## Cu2Sb-type manganese aluminum germanide
PET-OMat-S (machine-learned potential) results
cell volume V (6 atoms): 89.17 Å³
volume per atom: 14.86 Å³

## K3CaCe2O6 (space group C2/m)
r²SCAN+U results
volume of the conventional unit cell: 407.8 Å³
number of formula units Z: 2

## Ag8InSn2 (space group C2/m)
HSE03 results
volume of the conventional unit cell (Z = 2): 425.8 Å³
volume per atom: 19.35 Å³

## Pb2STe (space group C2/m)
PBEsol results
volume of the conventional unit cell: 233.4 Å³
number of formula units Z: 2

## Sc5Te4Se4 (space group R3m)
r²SCAN+rVV10 results
cell volume V (hexagonal axes, Z = 3): 1045 Å³

## Sr2TiNbO6 (space group P4/mmm)
PBE results
cell volume V: 128.6 Å³
number of formula units Z: 1
volume per atom: 12.86 Å³

## BaZn2As2 (space group Pnma)
PET-OMat-S (machine-learned potential) results
conventional cell volume (Z = 4): 479.1 Å³
volume per atom: 23.96 Å³

## ScAgSnS3 (space group Cmc21)
SevenNet-0+D3(BJ) (machine-learned potential) results
remark: doubtful
cell volume V (Z = 4): 510.8 Å³